Q: What does r2SCAN+rVV10+SOC give for Y₅SbP₄ (Immm) (+6.75% shear strain between [010] and [001])?
A: The density of states within about 0.2 eV of the Fermi level is 0.106 states/eV per atom.

Task: estimate the r²SCAN result for CaCrCuAs₂ (I-4m2).
Answer: colour CIELAB (L*) 66, colour CIELAB (a*) -1, colour CIELAB (b*) -1 and colour CIELAB (C*) 2